TbSiBO5 (P21/c) / r2SCAN (remark: 4f moments left out) / net magnetic moment: 0.00 μB per formula unit
YCu2O4 (I41/a) / r2SCAN (remark: other calculations of this phase find no net moment) / magnetic moment: 1.00 μB per formula unit
Ir1 Li1 O6 Sr2 (I4/m, tetragonal) / r2SCAN (remark: the magnetic order is undecided) / magnetic moment: 2.0 μB per formula unit
Ta3Pt4C (R-3m) / r2SCAN / total magnetic moment: 0.00 μB/formula unit
Ag1 Co1 Cu4 (P4mm, tetragonal) / r2SCAN+rVV10 (remark: another spin order may be lower) / M_tot: 1.82 μB per formula unit
orthorhombic SrCuO2 / r2SCAN / net moment: 0.00 μB/formula unit
Al3 Ga1 Nb4 Ru4 V4 (P-43m, cubic) / revTPSS (remark: another spin order may be lower) / net moment: 11.65 μB/formula unit
Gd2 In1 Ni2 (P4/mbm, tetragonal) / HSE06 (remark: another spin order may be lower) / net magnetic moment: 14.29 μB/formula unit
AuBr (gold monobromide) (F-43m, cubic) / r2SCAN+rVV10 / M_tot per f.u.: 0.00 Bohr magnetons
C2 Tl1 Zr4 (Cmcm, orthorhombic) / r2SCAN / magnetic moment: 0.00 μB per formula unit
In1 Ni2 Si4 Y4 (C2/m, monoclinic) / r2SCAN+rVV10 / net magnetic moment: 0.00 μB/formula unit
Ge3SbTe2 (R3m) / r2SCAN+D4 / net moment per formula unit: 0.00 μB
Se2 Ta3 (I4/mmm, tetragonal) / vdW-DF3-opt2 / net magnetic moment: 0.00 μB per formula unit
Co3 W1 (P4/mmm, tetragonal) / MGGAC (remark: another spin order may be lower) / magnetic moment per formula unit: 4.48 μB
Co1 Ge1 Pd1 (P4/nmm, tetragonal) / r2SCAN (remark: other calculations of this phase find no net moment) / M_tot per f.u.: 0.86 Bohr magnetons
Fe2 La1 O6 Sr1 (C2, monoclinic) / r2SCAN / magnetic moment: 0.00 μB per formula unit
Ge1 Sb1 Sc2 (Cmcm, orthorhombic) / r2SCAN / total spin moment: 0.00 μB per formula unit
O6 Ti1 Y3 (P21/c, monoclinic) / r2SCAN+U (remark: the magnetic order is undecided) / M_tot per f.u.: 1.0 Bohr magnetons
Ru2CoNi4 (Imm2) / HSE06 (remark: another spin order may be lower) / magnetic moment per formula unit: 8.36 μB
K2 Pt3 Se4 (Fmmm, orthorhombic) / r2SCAN+rVV10 / M_tot per f.u.: 0.00 Bohr magnetons
Ca1 Co2 Si1 (R-3m, rhombohedral) / r2SCAN / total spin moment: 3.07 μB/formula unit
Ag1 Gd1 Sr1 Te3 (Cmcm, orthorhombic) / r2SCAN+rVV10 / magnetic moment: 0.00 μB per formula unit
Ag1 B2 Li1 O4 (P21, monoclinic) / r2SCAN+rVV10 / total magnetic moment: 0.00 μB/formula unit
Ca2FeSi2O7 melilite / PBE+U / net magnetic moment: 0.00 μB/formula unit
MnO(OH)2 (manganous acid) (Ama2, orthorhombic) / r2SCAN+U / M_tot: 0.00 μB per formula unit
MgBe4S5 (P21) / r2SCAN+rVV10 / M_tot: 0.00 μB per formula unit
Al1 Cu1 Mg14 O16 (Pmmm, orthorhombic) / HSE06 / magnetic moment: 0.00 μB per formula unit
La1 Nb1 S6 Sc2 (Cm, monoclinic) / r2SCAN+rVV10 / magnetic moment per formula unit: 0.00 μB
Al1 Ba2 Pr1 Se5 (Cmc21, orthorhombic) / r2SCAN+rVV10 (remark: 4f moments left out) / total magnetic moment per formula unit: 0.00 μB
Al1 Eu2 Si1 (C2/c, monoclinic) / PBE+U (remark: another spin order may be lower) / net magnetic moment: 14.03 μB/formula unit
Rh3Cu2In (P4/mmm) / HSE06 (remark: another spin order may be lower) / magnetic moment: 2.10 μB/formula unit
CsPbBr3 (cesium lead tribromide) (R-3, rhombohedral) / HSEsol / total spin moment: 0.00 μB per formula unit